| Formula | Space group | Theory | Remark | Result |
|---|---|---|---|---|
| Co₂Al₅ intermetallic | P6₃/mmc | r2SCAN+rVV10 | - | total spin moment per formula unit 0.00 μB |
| NiAuZn₂ intermetallic | Fm3̄m | r2SCAN | - | magnetic moment 0.00 μB/formula unit |
| tetragonal Mn₂Sb | P4/nmm | r2SCAN | - | net moment per formula unit 0.88 μB |
| ZnAl₂SnAs₄ (zinc aluminum tin arsenide) | I4̄ | r2SCAN | - | magnetic moment 0.00 μB/formula unit |
| PtTe8 | C2/m | r2SCAN+rVV10 | - | total spin moment 0.00 μB per formula unit |
| Ca₂MgNiO₆ (calcium magnesium nickel oxide) | P4/mmm | PBEsol | another spin order may be lower | net magnetic moment 2.52 μB per formula unit |
| Ca₂MnRh₄P₃ (calcium manganese rhodium phosphide) | P4̄m2 | r2SCAN | - | magnetic moment per formula unit 0.00 μB |
| CaLaNi4Si4 | Cmmm | r2SCAN | - | total spin moment 0.00 μB per formula unit |
| HfTi₄BN₄ | I4/m | r2SCAN | - | total spin moment 0.00 μB/formula unit |
| Ta₃WRe₄ intermetallic | Im3̄m | PBE | - | magnetic moment 0.00 μB/formula unit |
| Si2ON2 | Cmc21 | HSE06 | - | net moment per formula unit 0.00 μB |
| NiTi₂Te₄ (nickel titanium telluride) | C2/m | r2SCAN+rVV10 | - | total magnetic moment 0.01 μB per formula unit |
| Ba₄Bi₃SnO₁₂ (barium bismuth tin oxide) | Im3̄m | r2SCAN | - | magnetic moment 0.00 μB per formula unit |
| MnCoGa6 | Cmmm | r2SCAN | - | net moment 0.00 μB/formula unit |
| CsNiF₃ (cesium nickel fluoride) | Pm3̄m | HSE06 | not the ground state | net magnetic moment per formula unit 2.0 μB |
| Sr3Be4Si4B4O21 | P21 | r2SCAN | - | magnetic moment per formula unit 0.00 μB |